DFT results

With r2SCAN with HSE06 band edges, we obtain for Bi on Mo's site in Bi2Mo3O12 in P21/c (site 4e at 0.04 0.61 0.42, in the growth that favours it most) a defect formation enthalpy with the Fermi energy at midgap of 3.38 eV.

With r2SCAN with HSE06 band edges, we obtain for the point defect Ag_Mg in trigonal AgMgGaF6 in P-31c, No. 163 (under the most favorable growth conditions for the defect) (remark: further charges may be stable) a defect formation enthalpy with the Fermi energy at midgap of -0.15 eV.

With r2SCAN+rVV10 with HSE06 band edges, we obtain for the point defect O_Sb in tetragonal In2AlSb3 in I-4m2, No. 119 (Wyckoff 4f, x = 0, y = 0.5, z = 0.58, most favourable chemical potentials for this defect) a defect formation enthalpy with the Fermi energy at midgap of 3.11 eV.

Calculations on the point defect Ho_Te in alpha-tellurium(IV) oxide (under the most favorable growth conditions for the defect) with r2SCAN with HSE06 band edges yield a defect formation enthalpy with the Fermi energy at midgap of 1.02 eV.

Calculations on the point defect F_O in monoclinic tellurium pentoxide (Te2O5) in P21, No. 4 (lattice site 2a (0.12 0.35 0.49), host decomposition products as atomic reservoirs) with r2SCAN with HSE06 band edges yield a defect formation enthalpy with the Fermi energy at midgap of 0.01 eV.

With r2SCAN+rVV10 with HSE06 band edges, we obtain for the point defect Hg_Cd in monoclinic HgCd2Se3 in Cc, No. 9 (Wyckoff 4a (0.5, 0.08, 0.5), at the chemical potential limit that most favors the defect) a defect formation enthalpy with the Fermi energy at midgap of 0.05 eV.

With r2SCAN+rVV10 with HSE06 band edges, we obtain for the point defect Te_As in tetragonal BaGe2As2 in P42mc, No. 105 (under the most favorable growth conditions for the defect) a defect formation enthalpy with the Fermi energy at midgap of 1.49 eV.

With r2SCAN with HSE06 band edges, we obtain for Ru vacancy in RuAsP in Pmn21 (in the growth that favours it most) (remark: further charges may be stable) a defect formation enthalpy with the Fermi energy at midgap of 3.02 eV.

Calculations on the point defect Ga_Sr in triclinic Sr3Ga4O9 in P-1, No. 2 (Wyckoff 2i, x = 0.31, y = 0.21, z = 0.46, growth conditions giving the defect its lowest formation energy) with r2SCAN with HSE06 band edges yield a defect formation enthalpy with the Fermi energy at midgap of 0.68 eV.

With r2SCAN with HSE06 band edges, we obtain for the point defect Vac_Sr in monoclinic Sr4O(SeO3)Se2 in Pm, No. 6 (2c site (0.75, 0.28, 0.5), most favorable growth conditions for this defect) (remark: further charges may be stable) a defect formation enthalpy with the Fermi energy at midgap of 1.02 eV.

Calculations on Zr on Sn's site in rutile SnO2 in P42/mnm (in the growth that favours it most) with r2SCAN with HSE06 band edges yield a defect formation enthalpy with the Fermi energy at midgap of 0.36 eV.

Calculations on the point defect Tl_Pb in orthorhombic Pb3ZrTi2O9 in Pmm2, No. 25 (Wyckoff site 2g, x = 0, y = 0.33, z = 0.0, growth conditions minimizing the defect's E_form) with r2SCAN with HSE06 band edges yield a defect formation enthalpy with the Fermi energy at midgap of -0.06 eV.

Calculations on interstitial O in SrAl4O7 in C2/c (in the growth that favours it most) with r2SCAN with HSE06 band edges (remark: further charges may be stable) yield a defect formation enthalpy with the Fermi energy at midgap of 1.84 eV.

With r2SCAN+rVV10 with HSE06 band edges, we obtain for the point defect Vac_S in orthorhombic InAsS3 in Cmc21, No. 36 (Wyckoff 4a (0, 0.08, 0.34), at the chemical potential limit that most favors the defect) (remark: further charges may be stable) a defect formation enthalpy with the Fermi energy at midgap of 1.19 eV.

With r2SCAN with HSE06 band edges, we obtain for O vacancy in Sr2ZnO3 in Pnma (site 4c at 0.17 0.25 0.77, in the growth that favours it most) (remark: further charges may be stable) a defect formation enthalpy with the Fermi energy at midgap of 1.02 eV.

Calculations on the point defect In_Cd in tetragonal ordered Hg0.5Cd0.5Te in P-4m2, No. 115 (under the most favorable growth conditions for the defect) with r2SCAN+rVV10 with HSE06 band edges (remark: further charges may be stable) yield a defect formation enthalpy with the Fermi energy at midgap of -0.15 eV.